compound & symmetry & functional & remark & result \\
\hline
WCu3 & Pm-3m, cubic & N12 & doubtful & cell volume V 51.63 Å³; number of formula units Z 1 \\
Sn3GeC2 & I-4m2 & PET-MAD-S 1.6 (machine-learned potential) & - & cell volume V (12 atoms) 235.8 Å³; volume per atom 19.65 Å³ \\
BaPtIn3 & I4mm & r2SCAN & - & cell volume V (Z = 2) 270.1 Å³ \\
Pt4SiGe3 & Pm & MACE-MPA-0 (machine-learned potential) & - & cell volume V 130.9 Å³; number of atoms in the cell 8 \\
CsHoTe2 & P6_3/mmc, hexagonal & r2SCAN+rVV10 & - & cell volume V 305.9 Å³; number of atoms in the cell 8 \\
Mg2PI & P3m1, trigonal & PBE & - & cell volume V 102.5 Å³; number of formula units Z 1 \\
LiCrS2 & I4_1/amd, tetragonal & PBE & - & cell volume V 253.0 Å³; number of formula units Z 4 \\
NiWO4 & P2/c, monoclinic & LDA & - & cell volume V (12 atoms) 119.5 Å³; volume per atom 9.960 Å³ \\